Simulation summary

* Sr2Au17 [R-3m]: r2SCAN meta-GGA states at Fermi level with spin-orbit coupling 0.22 per eV per atom